We ran DFT (r2SCAN) on Zr3Ru3Ge2Si (space group P-62m) and found that its Vzz(Zr) is -2.38 ×10²¹ V/m², its η of the EFG at Zr is 0.15, its absolute value of the nuclear quadrupole coupling constant of zirconium is 10.1 MHz, its highest zero-field quadrupole resonance frequency of the Zr nuclei is 3.02 MHz, its Vzz(Ru) is 2.01 ×10²¹ V/m² and its η of the EFG at Ru is 0.51.

We ran r2SCAN+rVV10 on C22H20Br2N4O6S2 (space group P-1, No. 2) and found that its Vzz(S) is 2.32 ×10²¹ V/m², its η of the EFG at S is 0.46, its absolute value of the nuclear quadrupole coupling constant of sulfur is 3.89 MHz, its highest zero-field quadrupole resonance frequency of the S nuclei is 2.01 MHz, its Vzz(Br) is 76.4 ×10²¹ V/m² and its η of the EFG at Br is 0.10.

When Pd4PtAg5 (space group P-1, No. 2) is calculated with DFT (r2SCAN), the modulus of elasticity in shear is 45.1 GPa, the elastic modulus (E) is 123 GPa, the Poisson's ratio is 0.36, the ρ_calc is 12 g/cc, the bulk modulus is 146 GPa and the universal anisotropy is 1.5.

We ran DFT (PBEsol) on SiGeO4 (space group Cc, No. 9) (+1.6% biaxial strain in the (001) plane) and found that its total energy per atom referenced to zero strain is 1.582 meV atom⁻¹ and its ⟨σ∥⟩ (tension positive) is 1.011 GPa.

When Ca3Th2PuP6 (space group C2/m, No. 12) is calculated with r2SCAN+rVV10, the magnetic moment is 0.00 μB per atom.

When Cs3Ag2ZnF9 (space group P4/mmm, No. 123) is calculated with DFT (r2SCAN), the computed electronic band gap is 0.00 eV.

When K2PbGeCl6 (space group R3, No. 146) is calculated with r2SCAN+rVV10, the energy above the convex hull is 61 meV atom⁻¹, the cohesive energy of the solid is 3.30 eV atom⁻¹, the ρ_calc is 3.14 g/cc and the E_form (SOC) is -1.587 eV atom⁻¹.

We ran PET-OMAD-S (machine-learned potential) on Ca2Os2Ge2C (space group C2/m, No. 12) and found that its frequency of the lowest Γ-point optical mode (negative values denote imaginary frequencies) is 103.0 1/cm.

We ran DFT (r2SCAN) on SrAg2F8 (space group I422, No. 97) and found that its ion-clamped dielectric constant is 2.54, its lattice contribution to the permittivity ε_latt is 2.33, its n is 1.60, its refractive index anisotropy (Δn) is 0.065, its reflectance R (hν < Eg) is 0.053 and its electronic polarizability is 14.2 Å³ per formula unit.

We ran DFT (r2SCAN) on CaMgZn (space group P4/nmm, No. 129) and found that its ε2^inter(3 eV) is 5.0 and its ε2^inter(5 eV) is 3.2.

When Zn3SnSb3 (space group R-3, No. 148) is calculated with r2SCAN+rVV10, the computed band gap with SOC is 0.00 eV.

When Tb2Au2In (space group P4/mbm, No. 127) is calculated with DFT (r2SCAN), the electron-phonon resistivity at 300 K is 53.7 μΩ-cm.

When BaCa2 (space group Immm) is calculated with DFT (r2SCAN), the K0 is 13 GPa.

When Sc3Co2Ge7 (space group Cmmm, No. 65) is calculated with DFT (r2SCAN), the real part of the dielectric function at 633 nm is 0.59 and the imaginary part of the dielectric constant at a wavelength of 633 nm is 28.

We ran DFT-LDA on LaSeF (space group P-6m2, No. 187) and found that its frequency of the lowest Γ-point optical mode (negative values denote imaginary frequencies) is 135.6 1/cm.

We ran r2SCAN+rVV10 on C7H11MnN2O4P (space group P21, No. 4) and found that its log-log slope of magnetic moment versus volume is -0.01 and its bulk modulus is 21.6 GPa.

We ran r2SCAN+rVV10 on CeSbTe (space group Pnma, No. 62) and found that its ρ_calc is 7.19 g/cc, its energy relative to competing phases is -103 meV atom⁻¹, its cohesive energy of the solid is 4.61 eV atom⁻¹ and its electronic DOS g(EF) is 0.38 per eV per atom.

When CaNi4As2 (space group R-3m, No. 166) is calculated with DFT (r2SCAN), the ρλ product along the least favorable axis is 74.1 ×10⁻¹⁶ Ω m².

We ran r2SCAN + spin-orbit coupling on hole carriers in isokite (CaMg(PO4)F) (remark: The holes are so heavy that they may hop rather than move in bands, which the calculation assumes) and found that its thermopower at 600 K for a doping level of 1e+18 cm⁻³ is 870 μV/K, its thermopower at 600 K for a doping level of 1e+19 cm⁻³ is 672 μV/K, its thermopower at 600 K for a doping level of 1e+20 cm⁻³ is 473 μV/K and its thermopower at 600 K for a doping level of 1e+21 cm⁻³ is 275 μV/K.

When AgVO3 (space group R-3c, No. 167) is calculated with PBEsol+DMFT, the maximum dynamically screened moment of a d shell in the paramagnetic state is 0.065 μ_B, the instantaneous d-shell moment (maximum over sites) is 1.472 μ_B and the quasiparticle mass renormalization is 1.078.

We ran DFT (r2SCAN) on LaMgB5O10 (space group P21/c, No. 14) and found that its ρ_calc is 3.94 g/cc, its energy relative to competing phases is -17 meV atom⁻¹ and its cohesive energy of the solid is 6.74 eV atom⁻¹.

When Sc_i in Sc3GaO6 (space group R-3, No. 148) is calculated with hybrid DFT (HSE06), the E(+/0) - E_VBM is 5.48 eV and the E_CBM - E(+/0) is 0.78 eV.

When Na2PaSb2Se6 (space group C2/m) is calculated with r2SCAN+rVV10, the formation energy from the elements is -0.96 eV atom⁻¹.

We ran DFT (r2SCAN) on Ca2Rh4SnGe3 (space group P-4m2, No. 115) and found that its Rh 4d orbital occupancy per atom is 8.5, its EF-referenced center of mass of the occupied Rh 4d partial DOS is -2.78 eV, its Sn 5s orbital occupancy per atom is 1.4, its EF-referenced center of mass of the occupied Sn 5s partial DOS is -8.11 eV, its Sn 5p orbital occupancy per atom is 2.7 and its EF-referenced center of mass of the occupied Sn 5p partial DOS is -3.67 eV.